Simulation summary

Os12Ir5B17 (P-6m2) was studied in DFT-r2SCAN, where its volume of the unit cell equals 354.6 Å³ and its number of formula units Z equals 1.
Within PET-OMAD-S (machine-learned potential), ZnGe (Cmc2₁) is found to have a unit cell volume of 156.7 Å³, a number of formula units Z of 4 and a volume per atom of 19.59 Å³.
Rb₂CoH₅ (Fmm2) was studied in DFT-r2SCAN, where its unit-cell volume (Z = 4) equals 595.8 Å³ and its volume per atom equals 18.62 Å³.
ZrTiTa₄Mo₆ (C2/m) was studied in DFT-PBEsol, where its cell volume V equals 393.3 Å³ and its number of atoms in the cell equals 24.